Computed values

| compound | symmetry | functional | result |
|---|---|---|---|
| K3NpO6 | P21/c | DFT (r2SCAN) | unit cell volume 340.2 Å³; number of atoms in the cell 20 |
| SnSi5Ge5C | Pm | DFT (r2SCAN) | unit cell volume 243.1 Å³; number of atoms in the cell 12 |
| Ti2PbSrO6 | Fm-3m | SevenNet-0 (machine-learned potential) | cell volume V (40 atoms) 495.9 Å³; volume per atom 12.40 Å³ |
| NbMnPt2Sn2 | I-42d | DFT (PBE) | volume of the conventional unit cell (Z = 4) 493.2 Å³ |